First-principles data

Compound & Space group & System & Functional & Remark & Result \\
\hline
BaBiSb$_{2}$ & No. 12 & - & vdW-DF-cx & - & DOS near E$_{F}$ (about ±0.4 eV) 0.277 states/eV per atom \\
La3Rh2In3 & P-1 & neutral Rh vacancy, 32-atom cell & vdW-DF2 & - & DOS near E$_{F}$ (about ±0.4 eV) 0.684 states/eV per atom \\
FeGa5 & I4/mcm & In substituting for Ga (2-fold site), 1 in 20 & WC & - & DOS near E$_{F}$ (about ±0.4 eV) 0.611 states/eV per atom \\
Co$_{4}$Fe$_{3}$NiPt$_{2}$ & No. 99 & neutral Co vacancy (V$_\text{Co}$) (site 4 of 4), supercell size: 40 atoms & PBEsol & - & DOS near E$_{F}$ (about ±0.4 eV) 0.949 states/eV per atom; spin polarization around the Fermi energy -52.02 %; net spin magnetic moment per cell 65.31 Bohr magnetons; maximum site-projected spin moment 2.805 Bohr magnetons \\
LaPt4Zn & Cmmm & Cu substituting for Zn, 1 in 6 & vdW-DF3-opt2 & - & DOS near E$_{F}$ (about ±0.4 eV) 0.456 states/eV per atom \\
SeTa$_{2}$ & No. 129 & substitutional Gd impurity at the Ta site (Gd$_\text{Ta}$) (14-fold site), 1 out of 16 & rVV10 & doubtful & DOS near E$_{F}$ (about ±0.4 eV) 0.681 states/eV per atom; spin polarization around the Fermi energy 3.07 % \\
N$_{4}$Sc$_{4}$Zr & No. 87 & substitutional Bi impurity at the Sc site (Bi$_\text{Sc}$), 1 out of 16 & HSEsol+SOC & - & DOS near E$_{F}$ (about ±0.4 eV) 0.284 states/eV per atom \\
Al$_{2}$Co$_{3}$Fe & No. 123 & - & r²SCAN & - & DOS near E$_{F}$ (about ±0.4 eV) 0.281 states/eV per atom; spin polarization around the Fermi energy 16.27 %; maximum site-projected spin moment 3.048 Bohr magnetons \\
CGaZr$_{2}$ & No. 160 & substitutional In impurity at the Ga site (In$_\text{Ga}$), 1 out of 7 & AM05 & - & DOS near E$_{F}$ (about ±0.4 eV) 0.444 states/eV per atom \\
L12 Pd$_{3}$Ti & - & - & v2-sregTM & doubtful: the average over energy may be far from the value at the Fermi level itself, and can even change the other way & DOS near E$_{F}$ (about ±0.4 eV) 0.856 states/eV per atom \\
P$_{2}$W & No. 36 & substitutional Al impurity at the W site (Al$_\text{W}$), with 25% aluminum & LDA & - & DOS near E$_{F}$ (about ±0.4 eV) 0.305 states/eV per atom \\
Y4SiGeS2 & I-4m2 & P substituting for Ge, 1 in 4 & r²SCAN+SOC & - & DOS near E$_{F}$ (about ±0.4 eV) 0.157 states/eV per atom \\
Pd8Zn2As & Immm & - & HSE06 & - & DOS near E$_{F}$ (about ±0.4 eV) 0.265 states/eV per atom \\
AsNb$_{2}$P & No. 8 & uniaxial [001] strain of +1.5% & r²SCAN & - & DOS near E$_{F}$ (about ±0.4 eV) 0.253 states/eV per atom; total energy per atom referenced to zero strain 2.640 meV atom⁻¹; longitudinal stress in uniaxial tension (+) or compression (−) 3.352 GPa \\
CIn$_{2}$NSc$_{6}$ & No. 123 & superlattice period 2 + 2 & vdW-DF-cx & - & DOS near E$_{F}$ (about ±0.4 eV) 0.375 states/eV per atom \\
AlBa$_{4}$Zn & No. 123 & neutral interstitial Ar atom (Ar$_\text{i}$), supercell size: 24 atoms & SCAN+rVV10 & - & DOS near E$_{F}$ (about ±0.4 eV) 0.846 states/eV per atom \\
CGeSi$_{2}$ & No. 26 & - & WC & - & DOS near E$_{F}$ (about ±0.4 eV) 0.090 states/eV per atom \\
TaNiPt & C2/m & at 1.5 GPa & MS2 & doubtful: the average over energy may be far from the value at the Fermi level itself, and can even change the other way & DOS near E$_{F}$ (about ±0.4 eV) 0.458 states/eV per atom \\
Ag3Ga2Al6 & R-3m & Si substituting for Al (next to 9 Al and 3 Ga), 1 in 24 & LDA & - & DOS near E$_{F}$ (about ±0.4 eV) 0.344 states/eV per atom \\
Cr$_{4}$MoW & No. 51 & superlattice period 2 + 2 & optPBE-vdW & - & DOS near E$_{F}$ (about ±0.4 eV) 1.352 states/eV per atom \\
BiCo$_{2}$In$_{2}$Ni$_{2}$Sb & No. 6 & superlattice period 1 + 1 & PBEsol & - & DOS near E$_{F}$ (about ±0.4 eV) 0.753 states/eV per atom \\
AgCu$_{6}$ & No. 139 & substitutional Zn impurity at the Ag site (Zn$_\text{Ag}$), 1 out of 5 & r²SCAN+SOC & - & DOS near E$_{F}$ (about ±0.4 eV) 0.280 states/eV per atom \\
Ti4Ni2O & Fd-3m & Cu substituting for Ni, 1 in 8 & PBEsol & - & DOS near E$_{F}$ (about ±0.4 eV) 1.067 states/eV per atom; spin polarization around the Fermi energy 2.09 %; net spin magnetic moment per cell 2.181 Bohr magnetons; maximum site-projected spin moment 0.140 Bohr magnetons \\
CNS$_{2}$Y$_{4}$ & No. 164 & neutral N vacancy (V$_\text{N}$), supercell size: 32 atoms & LDA & - & DOS near E$_{F}$ (about ±0.4 eV) 0.301 states/eV per atom \\